First-principles data

We ran r2SCAN+U+rVV10 on AgCl₃Fe (space group #12) and found that its unit cell volume is 420.4 Å³ and its number of atoms in the cell is 20.